Calculated properties

[r2SCAN] Cs2In2(Te4O10)(TeO3)2 [P-1, triclinic]: VB1–VB2 splitting = 0.00 eV
[r²SCAN+rVV10] thallium gadolinium manganese sulfide (TlGdMnS3) [Cmcm, orthorhombic]: energy above hull (E_hull) = 48 meV per atom, cohesive energy E_c = 4.67 eV per atom, D_calc = 5.73 g/cm^3, ΔE_f with SOC = -1.420 eV per atom